[r²SCAN] tetragonal Ca5Rh2Au [#140]: width of the hyperbolic region = 0.00 eV, mean imaginary dielectric constant ε₂ due to interband transitions at wavelengths of 800 to 2500 nm = 34
[r²SCAN] tetragonal sodium barium niobate [#100]: m*_DOS (electrons) = 4.0 mₑ, effective density of states at the conduction band edge at 300 K = 2e+20 per cm³, CB1–CB2 separation = 0.04 eV, effective mass of holes = 2.6 mₑ, density of states effective mass of holes = 7.1 mₑ, effective density of states for holes at T = 300 K = 4.8e+20 per cm³